With PBEsol, we obtain for ordered Ge₀.₂₅Si₀.₇₅ [R3m, no. 160] a cell volume V (hexagonal axes) of 247.7 Å³ and a number of atoms in the cell of 12.

With r²SCAN+rVV10, we obtain for Ta₄Ba₂Se₃S₅ [Pmc2₁, no. 26] a unit cell volume of 635.3 Å³ and a number of formula units Z of 2.

Calculations on Al3VO6 [R32] with r²SCAN+U yield a unit cell volume (hexagonal axes, 60 atoms) of 536.4 Å³.

Calculations on monoclinic MoO2 [P21/c] with PBE+U yield a cell volume of 142.3 Å³, a number of formula units Z of 4 and a volume per atom of 11.86 Å³.

With optB88-vdW, we obtain for WSSe [R3m] a unit cell volume (hexagonal axes, 9 atoms) of 178.6 Å³.

Calculations on CrLiKO₄ [Cc, no. 9] with r2SCAN yield a unit cell volume of 430.4 Å³, a number of formula units Z of 4 and a volume per atom of 15.37 Å³.

With r2SCAN, we obtain for GaFe₁₄Mn [Cmmm, no. 65] a volume of the unit cell (32 atoms) of 382.7 Å³.

Calculations on NbTaP₂ [Pc, no. 7] with PET-OMAD-S (machine-learned potential) yield a unit cell volume of 124.1 Å³, a number of formula units Z of 2 and a volume per atom of 15.51 Å³.